DFT results

When NiB (space group Pnma) is calculated with SevenNet-0 (machine-learned potential), the cell volume is 64.45 Å³ and the number of atoms in the cell is 8.

We ran DFT (r2SCAN) on Ti2CuSb3 (space group P-4m2) and found that its volume of the unit cell (Z = 1) is 118.4 Å³ and its volume per atom is 19.74 Å³.

When SrPb2As2 (space group P-3m1) is calculated with DFT (r2SCAN), the unit-cell volume is 156.0 Å³, the number of formula units Z is 1 and the volume per atom is 31.21 Å³.

We ran DFT (r2SCAN) on SmAgUO5 (space group P2_1/c) and found that its unit cell volume is 480.3 Å³ and its number of atoms in the cell is 32.

When CoPd3 (space group R-3m) is calculated with MEAM (force field), the volume of the conventional unit cell (hexagonal axes, Z = 3) is 167.2 Å³.

We ran r²SCAN+U+rVV10 on FeH2Br5 (space group P2_1/m) and found that its volume of the conventional unit cell is 466.2 Å³, its number of formula units Z is 2 and its volume per atom is 29.14 Å³.

We ran revTPSS on Ca3AuN (space group Pm-3m) and found that its unit cell volume (Z = 1) is 112.2 Å³.

When ordered In0.5Ga0.5As (space group Cm) is calculated with DFT (PBEsol), the cell volume is 203.4 Å³ and the number of atoms in the cell is 8.

We ran GFN1-xTB (tight binding) on Ga2Al4P5As (space group P3m1) and found that its cell volume V is 261.9 Å³ and its number of formula units Z is 1.

When Ca10Al6Ge9 (space group R-3m) is calculated with DFT (r2SCAN), the volume of the conventional unit cell (hexagonal axes, Z = 6) is 3507 Å³.

We ran MACE-MPA-0 (machine-learned potential) on La2Au3Ag (space group Pmm2) and found that its unit cell volume is 148.5 Å³ and its number of formula units Z is 1.

We ran DFT (r2SCAN) on VO2F (space group Pc) and found that its unit cell volume (8 atoms) is 102.7 Å³ and its volume per atom is 12.84 Å³.

When hexagonal BN is calculated with optB88-vdW, the conventional cell volume (4 atoms) is 36.22 Å³.

We ran DFT (PBEsol) on ZrNbGe (space group I4/mmm) and found that its cell volume is 217.7 Å³ and its number of atoms in the cell is 12.

When Zr4HfO10 (space group Immm) is calculated with DFT (r2SCAN), the volume of the conventional unit cell is 328.3 Å³ and the number of formula units Z is 2.

We ran hybrid DFT (HSE06) on CsCl-type CsBr (space group Pm-3m) and found that its cell volume (Z = 1) is 82.72 Å³.

We ran DFT (LDA) on MoRu2Al (space group Fm-3m) and found that its unit-cell volume is 217.7 Å³ and its number of formula units Z is 4.

We ran DFT (r2SCAN) on BaMgO2 (space group P3_121) and found that its unit cell volume (Z = 3) is 203.6 Å³.

We ran DFT (PBEsol) on ordered Sn0.5Ge0.5Pb3 (space group P-42m) and found that its unit-cell volume is 311.8 Å³, its number of atoms in the cell is 8 and its volume per atom is 38.98 Å³.

We ran EAM (force field) on W2Mo (space group Cmmm) and found that its unit-cell volume (12 atoms) is 190.5 Å³.

When NbIr (space group P4/mmm) is calculated with PET-OMAD-S (machine-learned potential), the cell volume V is 31.13 Å³ and the number of formula units Z is 1.

We ran WC on Ba2AgAu (space group P3m1) and found that its unit-cell volume is 156.1 Å³ and its number of atoms in the cell is 4.

We ran DFT (r2SCAN) on Ba3In2O6 (space group I4/mmm) and found that its conventional cell volume is 382.4 Å³ and its number of atoms in the cell is 22.

When Ru4Ni3PdP4 (space group P-43m) is calculated with hybrid DFT (HSE06), the unit cell volume is 155.3 Å³ and the number of formula units Z is 1.

When LaOsSi3 (space group I4mm) is calculated with SCAN+rVV10, the unit cell volume is 180.1 Å³, the number of atoms in the cell is 10 and the volume per atom is 18.01 Å³.

When Zr6PdZn (space group Pm-3) is calculated with DFT (r2SCAN), the unit-cell volume is 164.6 Å³, the number of atoms in the cell is 8 and the volume per atom is 20.57 Å³.

When Hf3WTi2N6 (space group C2/m) is calculated with DFT (r2SCAN), the unit cell volume is 256.3 Å³ and the number of atoms in the cell is 24.

We ran HSE06+D3 on WS2 (space group R3m) and found that its conventional cell volume (hexagonal axes, Z = 3) is 150.6 Å³ and its volume per atom is 16.73 Å³.

When TlEuPS4 (space group Pnma) is calculated with r²SCAN+rVV10, the unit cell volume is 685.4 Å³ and the number of formula units Z is 4.

We ran r²SCAN+rVV10 on RbTlSbF5 (space group Cm) and found that its cell volume (16 atoms) is 284.2 Å³.

When SnGe3 (space group R3m) is calculated with DFT (LDA), the conventional cell volume (hexagonal axes) is 307.6 Å³ and the number of formula units Z is 3.

When Cs4PtO4 (space group I4/m) is calculated with DFT (r2SCAN), the unit cell volume is 440.0 Å³ and the number of atoms in the cell is 18.